Calculated properties

Task: estimate the r2SCAN+rVV10, harmonic result for HgBr2 in R-3m.
Answer: softest optical mode frequency at the Γ point (r2SCAN, negative for an unstable mode) 39 1/cm, maximum Γ-point phonon frequency ω_max (r²SCAN, no non-analytic term correction) 143 1/cm, r2SCAN frequency of the softest cell-doubling mode (imaginary shown as negative) 17 1/cm, frequency of the leading phonon instability in r²SCAN (negative, 0 if no mode is unstable) 0 1/cm, highest frequency in the r²SCAN phonon dispersion 151 1/cm and phonon DOS centroid (r2SCAN) 85 1/cm

Task: estimate the r2SCAN+rVV10, harmonic result for tetragonal CsGe₂Nb₈Te₈ in No. 89 (element: Cs).
Answer: softest optical mode frequency at the Γ point (r2SCAN, negative for an unstable mode) -17 1/cm, maximum Γ-point phonon frequency ω_max (r²SCAN, no non-analytic term correction) 364 1/cm, r2SCAN frequency of the softest cell-doubling mode (imaginary shown as negative) -7 1/cm, frequency of the leading phonon instability in r²SCAN (negative, 0 if no mode is unstable) -17 1/cm and highest frequency in the r²SCAN phonon dispersion 364 1/cm

Task: estimate the r2SCAN, harmonic result for tetragonal Cs₂Zr₉Ru₁₂Al₅Sb₂ in No. 115 (element: Cs).
Answer: softest optical mode frequency at the Γ point (r2SCAN, negative for an unstable mode) 21 1/cm, maximum Γ-point phonon frequency ω_max (r²SCAN, no non-analytic term correction) 332 1/cm, r2SCAN frequency of the softest cell-doubling mode (imaginary shown as negative) 7 1/cm, frequency of the leading phonon instability in r²SCAN (negative, 0 if no mode is unstable) 0 1/cm, highest frequency in the r²SCAN phonon dispersion 333 1/cm and phonon DOS centroid (r2SCAN) 172 1/cm